DFT results

compound  symmetry  functional  remark  result
Au1 Co1 Cu1 La2  Cmcm, no. 63  r2SCAN  -  unit cell volume 483.6 Å³; number of atoms in the cell 20; volume per atom 24.18 Å³
Co4 Cu1 Sc5  P4/mmm, no. 123  SevenNet-0 (machine-learned potential)  -  volume of the unit cell (Z = 1) 155.8 Å³; volume per atom 15.58 Å³
Al1 Ga1 In2 Se6  P-6m2, no. 187  MACE-MPA-0 (machine-learned potential)  -  volume of the unit cell 252.5 Å³; number of formula units Z 1; volume per atom 25.25 Å³
cubic K3ScF6  -  PBEsol  -  unit cell volume (40 atoms) 711.8 Å³
Ga6 Pd1 Ru5  Immm, no. 71  r2SCAN  -  cell volume V (24 atoms) 325.9 Å³; volume per atom 13.58 Å³
Ba1 Ca2 F7  C2/m, no. 12  r2SCAN  -  conventional cell volume 284.6 Å³; number of atoms in the cell 20
rutile TaO2  P4_2/mnm, no. 136  PBE  -  cell volume V 71.83 Å³; number of atoms in the cell 6; volume per atom 11.97 Å³
Ge1 Mg2 O5 Zn2  R3m, no. 160  HSE06  -  unit cell volume (hexagonal axes, 30 atoms) 379.8 Å³
BaSrCaAg3O6  Cm  SevenNet-l3i5 (machine-learned potential)  -  unit-cell volume 381.9 Å³; number of formula units Z 2
N4 Ti1 Zn2 Zr1  Pc, no. 7  HSEsol  -  conventional cell volume 179.0 Å³; number of formula units Z 2; volume per atom 11.19 Å³
Ca1 Se1  P6_3/mmc, no. 194  PET-MAD-S 1.6 (machine-learned potential)  -  cell volume 128.0 Å³; number of formula units Z 2
B4 C4 La1 Y1  P4/m, no. 83  r2SCAN  -  volume of the unit cell 109.5 Å³; number of atoms in the cell 10
Co1 Fe2 Ge1  Pmmn, no. 59  r2SCAN  -  cell volume 96.88 Å³; number of formula units Z 2
Ga1 In1 Se2  Cm, no. 8  PBE+D3(BJ)  -  volume of the conventional unit cell 431.3 Å³; number of formula units Z 4
Li6Mg7Ge2As4  P3m1  r2SCAN  -  unit cell volume 365.2 Å³; number of atoms in the cell 19; volume per atom 19.22 Å³
InNbO3  R32  CHGNet 0.3.0 (machine-learned potential)  -  volume of the unit cell (hexagonal axes) 455.9 Å³; number of formula units Z 6
F6 H1 Lu2 Na1  P3, no. 143  HSE06  -  cell volume V 727.2 Å³; number of formula units Z 6
Al4 Co6 Cu1 Ni1  I4/mmm, no. 139  HSE12s  doubtful: the cell isn't fully relaxed  unit cell volume (Z = 2) 304.7 Å³
Cs1 Dy1 O3 Zn1  Cmcm, no. 63  HSE06  -  cell volume (24 atoms) 439.0 Å³; volume per atom 18.29 Å³
C1 N1 Ti3 V1  Imm2, no. 44  r2SCAN  -  unit-cell volume 149.0 Å³; number of formula units Z 2; volume per atom 12.42 Å³
Ag1 Ba1 H1 O1  P4/nmm, no. 129  SevenNet-l3i5 (machine-learned potential)  doubtful: it relaxed to a cell whose proportions differ from the given one's by over 8%  unit cell volume (8 atoms) 137.5 Å³
As8 Ge3 Hg2 Mg2 Pb1  C2, no. 5  PET-OMat-S (machine-learned potential)  -  conventional cell volume (Z = 2) 871.0 Å³
Ca1 Mg1 O6 Zr2  Pmn2_1, no. 31  MACE-MPA-0 (machine-learned potential)  -  unit cell volume 253.1 Å³; number of formula units Z 2
GdCu5Sn  Pnma  PBE+U  -  unit cell volume (28 atoms) 446.0 Å³
Nb1 O4 Si1  P2_1, no. 4  r2SCAN  -  unit cell volume (48 atoms) 616.8 Å³
C1 Nb1 Si1 W1  R3m, no. 160  PBEsol  -  volume of the conventional unit cell (hexagonal axes, 12 atoms) 160.8 Å³
S3 W1  P2_1/c, no. 14  PBEsol  -  cell volume (Z = 8) 770.1 Å³
ordered SrSe0.25S0.75  Pm-3m, no. 221  LAK  -  unit cell volume 231.7 Å³; number of atoms in the cell 8; volume per atom 28.96 Å³
Ba2Zn2AsSbF2  P4mm  PBEsol  -  unit cell volume 175.9 Å³; number of formula units Z 1; volume per atom 21.99 Å³
Hf2 N1 Ti1 Zr1  P4/mmm, no. 123  r2SCAN  -  conventional cell volume 86.30 Å³; number of formula units Z 1
Ag1 Cu1 Ti1 Zn1  F-43m, no. 216  r2SCAN  -  unit cell volume (Z = 4) 234.1 Å³; volume per atom 14.63 Å³
Al1 Ga2 In3 P6  P3m1, no. 156  PBEsol  -  cell volume 273.0 Å³; number of formula units Z 1; volume per atom 22.75 Å³